First-principles data

With HSE06@PBE, we obtain for a sheet of Ge2Sb2Se5 in P-3m1, No. 164 (1 layer) a computed smallest direct gap of 0.917 eV.

Calculations on YVS4 in P-1 with DD-RSH-CAM yield a computed smallest direct gap of 3.084 eV.

Calculations on bulk Janus 3R-MoSSe (-1.5% biaxial strain in the (0001) plane) with evGW0@PBEsol yield a computed smallest direct gap of 2.189 eV.

With PBEsol0+SOC, we obtain for ordered In0.4Ga0.6As0.2Sb0.8 in Imm2, No. 44 a computed smallest direct gap of 0.533 eV.